AlNb$_{3}$C [Cmcm] | r2SCAN | plasma frequency 3.34 eV | rms Fermi velocity 3.97 ×10⁵ m/s | resistivity times mean free path 18.7 ×10⁻¹⁶ Ω m² | lowest plasma frequency 2.11 eV | highest plasma frequency 3.89 eV | resistivity times mean free path along best axis 13.3 ×10⁻¹⁶ Ω m²
Ti2Co [Cmcm] | r2SCAN | plasma frequency 2.47 eV | rms Fermi velocity 2.02 ×10⁵ m/s | resistivity times mean free path 17.2 ×10⁻¹⁶ Ω m² | lowest plasma frequency 2.25 eV | highest plasma frequency 2.62 eV | resistivity times mean free path along best axis 15.8 ×10⁻¹⁶ Ω m²
Ti$_{2}$SbSe$_{6}$ [C2/m] | r2SCAN+rVV10 | plasma frequency 1.86 eV | rms Fermi velocity 3.70 ×10⁵ m/s | resistivity times mean free path 55.3 ×10⁻¹⁶ Ω m² | lowest plasma frequency 0.58 eV | highest plasma frequency 2.53 eV | resistivity times mean free path along best axis 31.9 ×10⁻¹⁶ Ω m²
InGd$_{2}$Ge$_{2}$ [P4/mbm] | r2SCAN | plasma frequency 3.04 eV | rms Fermi velocity 4.09 ×10⁵ m/s | resistivity times mean free path 23.0 ×10⁻¹⁶ Ω m² | lowest plasma frequency 3.03 eV | highest plasma frequency 3.06 eV | resistivity times mean free path along best axis 21.6 ×10⁻¹⁶ Ω m²